Calculated properties

Formula & Symmetry & System & measured & Theory & Remark & Result \\
\hline
orthorhombic Ga₂AlN₂P & No. 44 & +1.5% biaxial strain in the (100) plane, other dimensions held & - & MACE-MPA-0 (machine-learned potential) & - & strain-induced change in total energy 4.990 meV atom⁻¹; average in-plane stress (σxx + σyy)/2 (tensile > 0) 3.686 GPa \\
monoclinic PuS₂I₂ & No. 12 & - & - & r2SCAN+rVV10 & - & net magnetic moment μ 0.00 Bohr magnetons per atom \\
monoclinic RbErP₂O₇ & No. 14 & - & - & r2SCAN shifted to the HSE06 gap & 4f levels left out & photon energy at which the direct absorption coefficient reaches 1 μm⁻¹ 8.05 eV; computed energy difference ΔE (absorption onset minus band gap) 1.16 eV; photon energy at which the direct absorption coefficient reaches 10 μm⁻¹ 8.61 eV; direct absorption coefficient at 589 nm 0.00 per μm; limiting efficiency of a 0.5-micrometre-thick solar cell based on the direct absorption spectrum 0.0 % \\
hexagonal close-packed Mg & - & -3.6% uniaxial strain along [11-20] & - & DFT-r2SCAN & doubtful & strain-induced change in total energy 5.713 meV atom⁻¹ \\
orthorhombic Ta₁₄WRu & No. 65 & - & - & DFT-r2SCAN & - & perceptual lightness L* 77; CIE 1976 a* coordinate 1; b* (CIELAB color) 1; CIELAB chroma C* 1 \\
monoclinic Ni₂PtS₆ & No. 12 & at 600 K & - & r2SCAN+rVV10 & - & lattice thermal conductivity along the a axis within a single 100 nm grain 1.2 W/m-K; b-axis lattice thermal conductivity of a single 100 nm grain 24 W/m-K; lattice thermal conductivity along the c axis within a single 100 nm grain 8.8 W/m-K \\
tetragonal Hg₂SnSiAs₄ & No. 82 & - & - & r2SCAN + spin-orbit coupling & The undoped crystal's own electrons and holes change the coefficient by 10 μV/K or more up to 10¹⁹ per cm³ at 300 K, up to 10²⁰ at 600 K and up to 10²⁰ at 900 K, and the second set's often at heavier doping and lower temperature too. Those values, of which some even have their sign reversed, hang on the gap, and on giving electrons and holes the same relaxation time. r2SCAN usually makes a gap too narrow & intrinsic electrical conductivity divided by the relaxation time at 300 K 0.62 ×10¹⁸ per Ω m s; intrinsic electrical conductivity divided by the relaxation time at 600 K 1.7 ×10¹⁸ per Ω m s; intrinsic electrical conductivity divided by the relaxation time at 900 K 3.1 ×10¹⁸ per Ω m s \\
monoclinic TaSbO₄F₂ & No. 12 & - & - & DFT-r2SCAN & - & mass density 5.70 g cm⁻³; cohesion energy 5.43 eV per atom \\
Ni3Si & Pm-3m & - & density = 7.91 g/cm³ (X-ray) & DFT-r2SCAN & - & mass density 8.15 g cm⁻³; formation energy with respect to competing phases -19 meV atom⁻¹; cohesion energy 5.09 eV per atom; Fermi-level density of states 0.51 per eV per atom \\
cubic In₄As₃P & No. 215 & - & - & r2SCAN+rVV10 & without LO-TO splitting & ω_max(Γ) 303 cm-1 \\
CuGa4AlTe8 & P-42m & - & - & GW (G₀W₀@PBEsol) & - & computed minimum direct band gap 0.688 eV \\
orthorhombic MgZnSe₂ & No. 31 & F incorporated on the Se sublattice (F_Se), site 2a at 0 0.87 0.24, in the growth that favours it most & - & r2SCAN+rVV10 with HSE06 band edges & - & formation energy at the VBM for charge state +1 -0.09 eV; formation energy at the VBM for charge state -1 4.62 eV \\